Computed values

tetragonal AgCu4La5 in P4/mmm
functional: r2SCAN
principal component of the electric field gradient at the silver site: -0.48 ×10²¹ V/m²
(Vxx − Vyy)/Vzz at the Ag site: 0.00

amorphous Sn38Zn33Ga29 oxide
functional: r2SCAN+rVV10
remark: a learned potential made the glass
density: 6.042 g cm⁻³
elastic modulus: 123.029 GPa
mean cation coordination number: 5.092
mean bond length: 2.006 Å
energy of formation from the elements: -1.784 eV/atom

monoclinic As2H2KO8Sc in C2/c
functional: r2SCAN
principal component of the electric field gradient at the potassium site: -2.87 ×10²¹ V/m²
(Vxx − Vyy)/Vzz at the K site: 0.42
abs(CQ) for K: 4.18 MHz
frequency of the uppermost K NQR line: 2.15 MHz
principal component of the electric field gradient at the scandium site: -0.59 ×10²¹ V/m²
(Vxx − Vyy)/Vzz at the Sc site: 0.16

tetragonal Ge2LaZn2 in P4/nmm
functional: r2SCAN
ρλ along the worst axis: 129 ×10⁻¹⁶ Ω m²

monoclinic CrCu3F8 in C2
functional: r2SCAN+U
cell volume per atom: 13.0 Å3/atom

SmIrSb in Pnma, (001) surface, ending in Sm over IrSb
functional: r2SCAN
vacuum work function: 3.03 eV

monoclinic O4SnTi in Cm, positive charge carriers (holes)
functional: r2SCAN + spin-orbit coupling
Seebeck coefficient α for a doping density of 1e+18/cm³ at 600 K: 651 μV/K
Seebeck coefficient α for a doping density of 1e+19/cm³ at 600 K: 453 μV/K
Seebeck coefficient α for a doping density of 1e+20/cm³ at 600 K: 259 μV/K
Seebeck coefficient α for a doping density of 1e+21/cm³ at 600 K: 96 μV/K

triclinic Ca2La2MgO12Ti3 in P1
functional: r2SCAN
energy above the convex hull: 14 meV per atom
E_coh: 6.59 eV/atom
density: 5.08 g cm⁻³

tetragonal Cl4I2K2Te in I4/m
functional: PBEsol
lowest optical-branch frequency at the BZ center (negative for an imaginary mode): 26.17 cm⁻¹
average electronic part of the relative permittivity: 3.979
static refractive index n(0) averaged over directions: 1.995
signed birefringence (nε − nω): 0.315

cubic GaSnZr6 in Pm-3
functional: r2SCAN
principal component of the electric field gradient at the zirconium site: 10.9 ×10²¹ V/m²
(Vxx − Vyy)/Vzz at the Zr site: 0.04
abs(CQ) for Zr: 46.4 MHz
frequency of the uppermost Zr NQR line: 13.9 MHz
principal component of the electric field gradient at the gallium site: 0.00 ×10²¹ V/m²
principal component of the electric field gradient at the tin site: 0.00 ×10²¹ V/m²

trigonal Ag2CaS2 in P-3m1, positive charge carriers (holes)
functional: r2SCAN + spin-orbit coupling
maximum power factor divided by relaxation time at room temperature: 17 ×10¹⁰ W/(m K² s)
maximum power factor divided by relaxation time at 600 K: 44 ×10¹⁰ W/(m K² s)
maximum power factor divided by relaxation time at 900 K: 70 ×10¹⁰ W/(m K² s)

La6IrPt2N in P21/c
functional: r2SCAN
ρλ along the worst axis: 44.0 ×10⁻¹⁶ Ω m²

CrB-type CoY
functional: r2SCAN
DOS within ~0.2 eV of EF: 0.974 states/eV per atom
mean Fermi velocity ⟨vF⟩: 1.803 10⁵ m/s

rhombohedral Au4InO8Sb3 in R-3m
functional: PBEsol
ΔHf: -0.74 eV/atom

orthorhombic GaNi2Si3 in C2221
functional: r2SCAN
absorption cross section per unit volume of a small sphere in water from 400 to 700 nm: 9.9 μm²/μm³
absorption cross section per unit volume of a small sphere in water from 700 to 1350 nm: 5.4 μm²/μm³

tetragonal InMn2Rh3 in P4/mmm, +1.6% uniaxial deformation along [001], cell otherwise fixed
functional: BLYP
DOS within ~0.2 eV of EF: 0.655 states/eV per atom
spin polarization near EF: 69.88 %
maximum local spin moment: 3.434 μ_B